Simulation summary

Compound  Symmetry  System  Functional  Electron effective mass m* [m_0]
cesium rubidium chloride Cs4RbCl5  I4/mmm  -  r2SCAN+rVV10  0.43
Pb2Mo(PO4)(P2O7)  P21/c  -  r2SCAN+U  2.60
CdSbP  C2  -  r2SCAN+rVV10  0.24
KAtF2  R-3m  -  DFT (r2SCAN)  0.84
C16H14CuO6  P21/c  -  r2SCAN+rVV10  45.00
Cs2Nb3O5Cl7  C2/c  -  r2SCAN+rVV10  16.00
Si6H14O5  C2  at p = 3 GPa  HISS  1.02
barium indium aluminum oxide Ba2InAlO5  Imma  -  DFT (r2SCAN)  0.32